Calculated properties

At the r²SCAN level, orthorhombic NdNiSi$_2$ (Cmcm, No. 63) shows a C11 of 190 GPa, a C12 of 88.4 GPa, a C13 of 66.1 GPa, a C22 of 201 GPa, a C23 of 91.9 GPa and a C33 of 224 GPa. At the r²SCAN level, ErAsSe (Pnma) shows a reflectance at a wavelength of 450 nm of 33 %, a reflectance at a wavelength of 550 nm of 46 %, a reflectance at a wavelength of 633 nm of 49 % and a reflectance at a wavelength of 650 nm of 50 %. At the r²SCAN level, cubic BaSrAlTaO$_6$ (F$\bar{4}$3m, No. 216) (remark: doubtful: the cell and its end members may not have kept one structure) shows an enthalpy of mixing ΔH$_{mix}$ from the Fm$\bar{3}$m end members Sr$_2$AlTaO$_6$ and Ba$_2$AlTaO$_6$ of 8.247 meV atom⁻¹. At the r2SCAN+rVV10 level, monoclinic C$_8$H$_{16}$N$_2$O$_6$Zn (P2$_1$/c, No. 14) shows an abs(C$_Q$) for Zn of 14.7 MHz and a highest Zn NQR frequency of 4.03 MHz.